Simulation summary

| Crystal | Symmetry | Theory | Result |
|---|---|---|---|
| ordered PbZr0.5Ti0.5O3 | P4mm | GGA-PBEsol | unit cell volume 135.4 Å³; number of atoms in the cell 10 |
| Rb2Fe2O5 | I2_13 | r²SCAN+U | unit cell volume 655.2 Å³; number of atoms in the cell 36; volume per atom 18.20 Å³ |